Simulation summary

r2SCAN gives LaIrCu4 in Cmmm, no. 65 a shear modulus of 56.3 GPa, an E of 148 GPa, a Poisson's coefficient ν of 0.32, a D_calc of 10.4 g/cm3, an inverse volume compressibility of 136 GPa and a universal elastic anisotropy (AU) of 0.28.